DFT results

Formula, Symmetry, Case, Method, Result
AuTa2C, R-3m, -, r2SCAN, width of hyperbolic range 0.00 eV; mean interband ε2 from 800 to 2500 nm 22
LB4, I41cd, conduction-band electrons, HSE06 with spin–orbit coupling, highest power factor over relaxation time (300 K) 3.5 ×10¹⁰ W/(m K² s); highest power factor over relaxation time (600 K) 9.4 ×10¹⁰ W/(m K² s); highest power factor over relaxation time (900 K) 17 ×10¹⁰ W/(m K² s)